With r2SCAN+rVV10, we obtain for SrPoO3·H2O (P21/c) a hull distance of 6 meV per atom, an E_coh of 4.24 eV/atom, a density of 5.60 g cm⁻³ and a SOC-corrected formation energy of -1.619 eV/atom.
With r2SCAN+rVV10, we obtain for Rb2K3NaCl6 (C2/m) a hull distance of 26 meV per atom, an E_coh of 3.36 eV/atom and a density of 2.38 g cm⁻³.